formula & space group & system & functional & remark & result \\
\hline
PbB4O7 & Pmn21 & Bi on Pb's site & r²SCAN with HSE06 band edges & further charges may be stable & unpaired electron number in the q = +1 state 0.00; unpaired electron number in the q = 0 state 1; unpaired electron number in the q = -1 state 2 \\
Sr₂TaN₃ & C2/c & C_N, on the 4e position, fractional coordinates 0, 0.58, 0.25 & r²SCAN with HSE06 band edges & further charges may be stable & unpaired electron number in the q = +3 state 2; unpaired electron number in the q = -1 state 0.00 \\
CdGaON & Pca21 & N on O's site & r²SCAN with HSE06 band edges & - & unpaired electron number in the q = 0 state 1; unpaired electron number in the q = -1 state 0.00 \\
zinc blende SiC & - & Ni_Si & r²SCAN with HSE06 band edges & - & unpaired electron number in the q = +2 state 0.00; unpaired electron number in the q = +1 state 1; unpaired electron number in the q = 0 state 2; unpaired electron number in the q = -1 state 3 \\
BiGaIr2S6 & P21/m & Bi-on-Ir antisite defect, site 2e at 0.46 0.25 0.35 & r²SCAN with HSE06 band edges & further charges may be stable & unpaired electron number in the q = +2 state 0.00; unpaired electron number in the q = +1 state 1; unpaired electron number in the q = 0 state 0.00 \\
fergusonite LuNbO₄ & C2/c & Zr_Lu & r²SCAN with HSE06 band edges & further charges may be stable & unpaired electron number in the q = +1 state 0.00; unpaired electron number in the q = 0 state 1 \\
LaMg₃Bi₃ & R3̄ & Laᵢ & r²SCAN+rVV10 with HSE06 band edges & - & unpaired electron number in the q = +3 state 0.00; unpaired electron number in the q = +2 state 1; unpaired electron number in the q = +1 state 2; unpaired electron number in the q = 0 state 3 \\
breyite (CaSiO₃) & - & V_Si, crystallographic site 2i, (x, y, z) = (0.27, 0.77, 0.98) & r²SCAN with HSE06 band edges & further charges may be stable & unpaired electron number in the q = -4 state 0.00 \\